First-principles data

r2SCAN+SOC run on K6Na2MnW6O24·12H2O (space group R-3m, no. 166) finished: orbital moment per Mn atom (M ∥ c) = -0.025 μ_B, mL(Mn) with spins along the a direction = -0.022 μ_B